{"formula": "Ag₂GeP₂", "sg": "I4̄2d", "xc": "r²SCAN", "states at the Fermi level per eV per atom of its element (Ag 4d)": 0.001, "states at the Fermi level per eV per atom of its element (Ge 4s)": 0.001, "states at the Fermi level per eV per atom of its element (Ge 4p)": 0.00, "states at the Fermi level per eV per atom of its element (P 3p)": 0.006}
{"formula": "Ag₄Sn₃Te₈", "sg": "R3̄m", "xc": "r2SCAN+rVV10", "states at the Fermi level per eV per atom of its element (Ag 4d)": 0.13, "states at the Fermi level per eV per atom of its element (Sn 5s)": 0.21, "states at the Fermi level per eV per atom of its element (Sn 5p)": 0.027, "states at the Fermi level per eV per atom of its element (Te 5s)": 0.007, "states at the Fermi level per eV per atom of its element (Te 5p)": 0.46}
{"formula": "Sc₅Sn₃As", "sg": "P6₃/mcm", "xc": "r²SCAN", "states at the Fermi level per eV per atom of its element (Sc 3d)": 0.46, "states at the Fermi level per eV per atom of its element (Sn 5s)": 0.005, "states at the Fermi level per eV per atom of its element (Sn 5p)": 0.10, "states at the Fermi level per eV per atom of its element (As 4s)": 0.007, "states at the Fermi level per eV per atom of its element (As 4p)": 0.13}
{"formula": "CaYPt2", "sg": "Amm2", "xc": "r²SCAN", "states at the Fermi level per eV per atom of its element (Ca 3d)": 0.23, "states at the Fermi level per eV per atom of its element (Y 4d)": 0.57, "states at the Fermi level per eV per atom of its element (Pt 5d)": 0.11}
{"formula": "Au₂Ga₂Sn", "sg": "P6₃/mmc", "xc": "r²SCAN", "states at the Fermi level per eV per atom of its element (Au 5d)": 0.098, "states at the Fermi level per eV per atom of its element (Ga 4s)": 0.12, "states at the Fermi level per eV per atom of its element (Ga 4p)": 0.28, "states at the Fermi level per eV per atom of its element (Sn 5s)": 0.091, "states at the Fermi level per eV per atom of its element (Sn 5p)": 0.33}
{"formula": "LiZrPt", "sg": "Cmcm", "xc": "r²SCAN", "states at the Fermi level per eV per atom of its element (Zr 4d)": 0.87, "states at the Fermi level per eV per atom of its element (Pt 5d)": 0.16}
{"formula": "CaEu₂Ag₃Pb₃", "sg": "P6̄m2", "xc": "r²SCAN", "states at the Fermi level per eV per atom of its element (Ca 3d)": 0.15, "states at the Fermi level per eV per atom of its element (Eu 5d)": 0.27, "states at the Fermi level per eV per atom of its element (Eu 4f)": 1.30, "states at the Fermi level per eV per atom of its element (Ag 4d)": 0.040, "states at the Fermi level per eV per atom of its element (Pb 6s)": 0.012, "states at the Fermi level per eV per atom of its element (Pb 6p)": 0.36}
{"formula": "LaPd₆Pt₆", "sg": "Immm", "xc": "r²SCAN", "states at the Fermi level per eV per atom of its element (La 5d)": 0.20, "states at the Fermi level per eV per atom of its element (La 4f)": 0.023, "states at the Fermi level per eV per atom of its element (Pd 4d)": 1.04, "states at the Fermi level per eV per atom of its element (Pt 5d)": 1.22}
{"formula": "Y₃Zn₃Ga₈", "sg": "Immm", "xc": "r²SCAN", "states at the Fermi level per eV per atom of its element (Y 4d)": 0.62, "states at the Fermi level per eV per atom of its element (Zn 3d)": 0.014, "states at the Fermi level per eV per atom of its element (Ga 4s)": 0.054, "states at the Fermi level per eV per atom of its element (Ga 4p)": 0.18}
{"formula": "La₄Ge₂Te", "sg": "I4̄2d", "xc": "r²SCAN", "states at the Fermi level per eV per atom of its element (La 5d)": 1.17, "states at the Fermi level per eV per atom of its element (La 4f)": 0.11, "states at the Fermi level per eV per atom of its element (Ge 4s)": 0.009, "states at the Fermi level per eV per atom of its element (Ge 4p)": 0.17, "states at the Fermi level per eV per atom of its element (Te 5s)": 0.009, "states at the Fermi level per eV per atom of its element (Te 5p)": 0.082}
{"formula": "SrMnGaP", "sg": "P4/nmm", "xc": "r2SCAN+rVV10", "states at the Fermi level per eV per atom of its element (Sr 4d)": 0.36, "states at the Fermi level per eV per atom of its element (Mn 3d)": 0.60, "states at the Fermi level per eV per atom of its element (Ga 4s)": 0.050, "states at the Fermi level per eV per atom of its element (Ga 4p)": 0.54, "states at the Fermi level per eV per atom of its element (P 3p)": 0.029}
{"formula": "Lu₂Co₂Pb", "sg": "Cmmm", "xc": "r²SCAN", "states at the Fermi level per eV per atom of its element (Lu 5d)": 0.23, "states at the Fermi level per eV per atom of its element (Lu 4f)": 0.001, "states at the Fermi level per eV per atom of its element (Co 3d)": 0.17, "states at the Fermi level per eV per atom of its element (Pb 6s)": 0.014, "states at the Fermi level per eV per atom of its element (Pb 6p)": 0.29}